Calculated properties

Crystal; Symmetry; System; Method; Surface energy σ [J/m²]
hexagonal Rb2 Te2; P-62m; (11-21) surface plane; r²SCAN+D3; 0.29